Simulation summary

Ni₄ScZn₈ [I4/mmm, #139] by r²SCAN => reflectance (λ = 450 nm) 56 %, reflectance (λ = 550 nm) 55 %, reflectance (λ = 633 nm) 52 %, reflectance (λ = 650 nm) 52 %
GeSe₃Si [C2/m, #12] by r²SCAN+rVV10 => incompressibility 25 GPa
Fd-3m ZnGa₂O₄(100)/Fm-3m MgS(100) interface by r²SCAN+rVV10 => shortest film–substrate distance 1.93 angstrom
β-SnSe [Cmcm] by HSE06 + SOC => intrinsic Seebeck coefficient along the c axis at room temperature 757 uV/K, intrinsic Seebeck coefficient along the c axis at 600 K 470 uV/K, intrinsic Seebeck coefficient along the c axis at 900 K 360 uV/K
Co₂Pt₅Rh₅ [C2/m, #12] by r²SCAN => density of states at the Fermi level with spin-orbit coupling 1.09 per eV per atom, cohesive energy with SOC 5.16 eV/atom
MgTaB4 [P6/mmm] by r²SCAN => elastic tensor component C11 625 GPa, elastic tensor component C12 56.4 GPa, elastic tensor component C13 48.7 GPa, elastic tensor component C33 382 GPa, elastic tensor component C44 119 GPa
NiPY(10-14) slab [P6₃/mmc, #194], top layer NiP, then 2 Y by r²SCAN => surface energy γ 1.44 J/m2
BaCsMnO₄ [Pnma, #62] by r²SCAN+U => ⟨V_Bader⟩(Cs) 30.6 Å3, ⟨V_Bader⟩(Ba) 24.6 Å3, ⟨V_Bader⟩(Mn) 7.5 Å3, ⟨V_Bader⟩(O) 16.0 Å3
BNi₃Zn₂ [C2/m, #12] by r²SCAN => shortest Ni–B bond length 2.03 angstrom, shortest Ni–Zn bond length 2.50 angstrom
Ho2Si2O7 [P-1] by r²SCAN => shortest Si–O bond length 1.59 angstrom, shortest Ho–O bond length 2.18 angstrom
InSr(111) slab [Fdd2, #43], top layer Sr, then Sr and 2 In by r²SCAN => work function Φ 3.00 eV
Ca₂MnNiO₆ [P312, #149] by r²SCAN+U => modulus of rigidity 58.4 GPa, Young's modulus 151 GPa, Poisson coefficient 0.29, theoretical density 3.87 g/cm^3, bulk modulus (K) 116 GPa, universal anisotropic index 0.67
4H-SiC [P63mc], As on Si's site next to As on Si's site by HSE (remark: a level of As_Si–As_Si(0) may be missing) => (2+/0) level relative to the valence band maximum 3.00 eV, (2+/0) level's depth below the conduction band minimum 0.14 eV
Hf7Co3 [P63mc] by r²SCAN => density of states at the Fermi level with spin-orbit coupling 0.94 per eV per atom, cohesive energy with SOC 5.79 eV/atom
jimboite (manganese orthoborate) by r²SCAN+U => frequency of the highest phonon mode 1376 cm⁻¹, highest longitudinal-optic mode frequency at the Brillouin zone centre 1375 cm⁻¹, average phonon wavenumber 472 cm⁻¹, Debye temperature from the first moment of the phonon density of states 905 K, width of the largest phonon bandgap 237 cm⁻¹, ZPE 87.8 meV/atom
YbAg3Cl6 [P-1] by r²SCAN+rVV10 => spacing between the uppermost valence band and the next one of like spin 0.00 eV
Ca₄Sn₂Zn [R-3m, #166], neutral Ca vacancy (V(Ca)) (5-fold site), 28-atom supercell, referenced to the pure elements by r²SCAN+rVV10 => formation energy 1.79 eV
Sc6SnSe4 [Cmcm] by r²SCAN => Sc 3d partial density of states at the Fermi level per eV per Sc atom 1.00, Sn 5s partial density of states at the Fermi level per eV per Sn atom 0.011, Sn 5p partial density of states at the Fermi level per eV per Sn atom 0.14, Se 4p partial density of states at the Fermi level per eV per Se atom 0.059
ordered CdTe₀.₇₅Se₀.₂₅ [P-43m, #215], Te vacancy (V(Te)) by r²SCAN+rVV10 with HSE06 band edges (remark: further charges may be stable) => zero-phonon line energy E_ZPL for capture of an electron by the defect with charge +1 1.05 eV, ⟨ħω⟩ (e⁻ capture, initial q = +1) 11 meV, classical barrier for nonradiative electron capture in the +1 charge state 0.02 eV
kappa-aluminum(III) oxide, Co replacing Al (Co(Al)), Wyckoff position 4a (0.18, 0.66, 0.01) by r²SCAN with HSE06 band edges => (+/0) level relative to the valence band maximum 1.43 eV, (+/0) level's depth below the conduction band minimum 5.57 eV, (0/-) level relative to the valence band maximum 3.47 eV, (0/-) level's depth below the conduction band minimum 3.53 eV, (-/2-) level relative to the valence band maximum 6.06 eV, (-/2-) level's depth below the conduction band minimum 0.94 eV
AsCdPSn [I2₁2₁2₁, #24], interstitial N (Nᵢ) by r²SCAN+rVV10, against HSE06's band edges => donor ionization energy ΔED from the conduction band edge 0.45 eV, ionisation energy of the defect's deepest level with respect to the closer band edge 0.30 eV
CoF₄Na [P2₁/c, #14] by r²SCAN+U => total magnetic moment per atom 0.00 μB per atom
BCSi₂Zr₆ [Amm2, #38], (2+2) SL by r²SCAN => electronic DOS in a window of about ±0.4 eV centered on the Fermi energy 0.643 states/eV per atom
Bi₂NpS₆Tl₃ [C2/m, #12] by r²SCAN+rVV10 => shortest Bi–S bond length 2.82 angstrom, shortest Np–S bond length 2.82 angstrom, shortest Tl–S bond length 3.19 angstrom
olivine nickel(III) phosphate by r²SCAN+U => modulus of rigidity 59.3 GPa, Young's modulus 137 GPa, Poisson coefficient 0.16, theoretical density 4.05 g/cm^3, bulk modulus (K) 66.6 GPa, universal anisotropic index 0.15
SnH₅C₂PO₃ [Cc, #9], holes by r²SCAN + SOC => Seebeck coefficient at room temperature and a carrier concentration of 1e+18 cm⁻³ 750 uV/K, Seebeck coefficient at room temperature and a carrier concentration of 1e+19 cm⁻³ 552 uV/K, Seebeck coefficient at room temperature and a carrier concentration of 1e+20 cm⁻³ 354 uV/K, Seebeck coefficient at room temperature and a carrier concentration of 1e+21 cm⁻³ 159 uV/K
Bi₂La₆PTe₃ [C2/m, #12] by r²SCAN+rVV10 => La 5d partial density of states at the Fermi level per eV per La atom 0.62, La 4f partial density of states at the Fermi level per eV per La atom 0.093, Bi 6s partial density of states at the Fermi level per eV per Bi atom 0.003, Bi 6p partial density of states at the Fermi level per eV per Bi atom 0.080, P 3p partial density of states at the Fermi level per eV per P atom 0.032, Te 5s partial density of states at the Fermi level per eV per Te atom 0.002
Al₅Ni₂Zr(001) slab [I4/mmm, #139], top layer 2 Al, then Ni by r²SCAN => work function Φ 3.84 eV
yttrium dodecaboride (YB₁₂) [Fm-3m, #225], (210) surface by r²SCAN => surface energy γ 3.09 J/m2
Zr4Nb4SiGe3 [I4mm] by TM (remark: doubtful: it includes the strain energy of another functional's geometry) => ΔEf -0.82 eV/atom
scandium sesquitelluride (Sc₂Te₃) [P2/m, #10] by r²SCAN+rVV10 => incompressibility 40 GPa
AuInTa₆ [F4₁32, #210] by r²SCAN => mean atomic volume 18.1 Å^3/atom